Computed values

With DFT (r2SCAN), we obtain for tetragonal Y4CO2N (I4/mmm) an Y 4d electron count per atom (filled states) of 1.6, a barycentre of the filled part of the Y 4d band referenced to the Fermi energy of -3.74 eV, a C 2p electron count per atom (filled states) of 3.4, a barycentre of the filled part of the C 2p band referenced to the Fermi energy of -2.22 eV, an O 2p electron count per atom (filled states) of 4.9 and a barycentre of the filled part of the O 2p band referenced to the Fermi energy of -6.08 eV.
Calculations on a substitutional Ca impurity at the Sn site in cassiterite (stannic oxide) with DD-RSH-CAM yield a charge-state transition level (-/2-) referenced to the VBM of 2.47 eV and a charge-state transition level (-/2-) under the CBM of 1.68 eV.